Simulation summary

InGa$_3$Al$_4$N$_2$P$_6$ (#8) | MACE-MPA-0 (machine-learned potential) | cell volume V: 612.6 Å³ | number of formula units Z: 2 | volume per atom: 19.15 Å³
InGaO$_3$ (#155) | LDA | cell volume V (hexagonal axes): 330.6 Å³ | number of atoms in the cell: 30 | volume per atom: 11.02 Å³
RbTl$_4$Br$_5$ (#71) | rev-vdW-DF2 | cell volume V (20 atoms): 748.4 Å³
Cu$_2$CdGeS$_2$Te$_2$ (#42) | SCAN+rVV10 | cell volume V (32 atoms): 751.2 Å³ | volume per atom: 23.47 Å³
Cr$_7$C$_5$ (#63) | r²SCAN | cell volume V (48 atoms): 457.9 Å³
GaAlAs$_2$ (#12) | r²SCAN | cell volume V: 374.2 Å³ | number of atoms in the cell: 16 | volume per atom: 23.39 Å³
Ti$_4$Mo$_5$Al$_{23}$ (#123) | r²SCAN | cell volume V: 487.7 Å³ | number of atoms in the cell: 32 | volume per atom: 15.24 Å³
In$_3$GaN$_4$ (#221) | GGA-PBE | cell volume V (8 atoms): 99.02 Å³